{"compound": "GdPt₂", "space_group": "Fd3̄m, #227", "method": "r2SCAN", "unit cell volume (Z = 8) [Å³]": 452.4}
{"compound": "SnHg₂STe₂", "space_group": "Imm2, #44", "method": "PBEsol", "cell volume V [Å³]": 312.2, "number of formula units Z": 2, "volume per atom [Å³]": 26.02}
{"compound": "SrMg₂Ir₄Si₄", "space_group": "I4̄2m, #121", "method": "MACE-MPA-0 (machine-learned potential)", "volume of the unit cell (22 atoms) [Å³]": 401.6}
{"compound": "K₃LiO₂", "space_group": "Pn3̄m, #224", "method": "PBEsol", "unit cell volume [Å³]": 225.5, "number of formula units Z": 2}
{"compound": "CdTlPSe", "space_group": "R3m, #160", "method": "GAM", "volume of the unit cell (hexagonal axes, Z = 3) [Å³]": 362.5}
{"compound": "CaNa₂S₂", "space_group": "P3̄m1, #164", "method": "PBEsol+D3(BJ)", "unit cell volume (Z = 1) [Å³]": 106.5}
{"compound": "Mo₂Pt₃Ag₃", "space_group": "Amm2, #38", "method": "MACE-MPA-0 (machine-learned potential)", "unit cell volume (Z = 2) [Å³]": 261.7, "volume per atom [Å³]": 16.35}
{"compound": "CGe₁₃Si₂", "space_group": "P3m1, #156", "method": "PBEsol", "unit cell volume (16 atoms) [Å³]": 338.9}